Calculated properties

monoclinic RhY₂Ge [P2₁/m] by r2SCAN -> unit cell volume 178.6 Å³, number of atoms in the cell 8
tetragonal NiLaBN [P4/nmm] by r2SCAN -> unit cell volume (8 atoms) 103.6 Å³, volume per atom 12.95 Å³
monoclinic AlCo₂Y₂ [C2/c] by r2SCAN -> unit cell volume 375.6 Å³, number of atoms in the cell 20
hexagonal Ag₃Cu₂Y [P6/mmm] by r2SCAN -> conventional cell volume 108.6 Å³, number of formula units Z 1
monoclinic SnIn₄Ag₅ [Cm] by PBEsol -> volume of the conventional unit cell (Z = 2) 416.8 Å³
tetragonal Mn₂Ca₂N [P4/mmm] by PBE -> unit-cell volume 95.96 Å³, number of formula units Z 1, volume per atom 19.19 Å³
orthorhombic AuHgPd₂Sc₂ [Amm2] by r2SCAN -> volume of the conventional unit cell 215.7 Å³, number of atoms in the cell 12
orthorhombic BiP₅ [Cmc2₁] by r2SCAN+rVV10 -> volume of the unit cell (Z = 4) 556.1 Å³
Sr2AlBiO6 [P4/mmm] by PBEsol -> volume of the unit cell 128.9 Å³, number of formula units Z 1
tetragonal lanthanum copper oxyselenide (LaCuOSe) [P4/nmm] by PBE -> unit cell volume 147.0 Å³, number of formula units Z 2
hexagonal BiTl [P6₃/mmc] by LDA -> unit cell volume 115.5 Å³, number of atoms in the cell 4
orthorhombic Tl₂Hg₃S₂ [Cmmm] by r2SCAN+rVV10 -> cell volume 422.0 Å³, number of atoms in the cell 14